Simulation summary

* monoclinic Ir2Cu2Ni (C2/m): r²SCAN+SOC net moment 0.10 μB/atom